Calculated properties

With r²SCAN, we obtain for Ba2Ca13Pt6In3 in C2/m a bulk modulus K of 38 GPa. With HSE06, we obtain for a Ta-on-Si antisite in hexagonal Sr₃Ta₆Si₄O₂₆ in P6̄2m, No. 189 (remark: further charges may be stable) an ε(0/+1) − Ev of 4.71 eV and an Ec − ε(0/+1) of 0.00 eV. Calculations on holes in orthorhombic RuGa₂ in Fddd, No. 70 with r²SCAN + SOC (remark: The undoped crystal's own electrons and holes change the coefficient by 10 μV/K or more up to 10¹⁹ per cm³ at 600 K and up to 10¹⁹ at 900 K, and the second set's often at heavier doping and lower temperature too. Those values hang on the gap, and on giving electrons and holes the same relaxation time. HSE06 gives these bands a gap of 0.59 eV) yield a maximum S²σ/τ at 300 K for abs(S) ≥ 100 μV/K of 2.0 ×10¹⁰ W/(m K² s) and a maximum S²σ/τ at 600 K for abs(S) ≥ 100 μV/K of 11 ×10¹⁰ W/(m K² s). Calculations on triclinic BaVF₆ in P1̄, No. 2 with r²SCAN+U yield a highest phonon frequency ω_max of 703 cm^-1, a frequency of the uppermost LO branch as q → 0 of 703 cm^-1, a mean vibrational frequency of 268 cm^-1, a Debye temperature ΘD based on the mean phonon frequency ⟨ω⟩ of 514 K, a largest gap in the vibrational density of states (VDOS) of 52 cm^-1 and an energy of zero-point lattice vibrations of 49.8 meV per atom.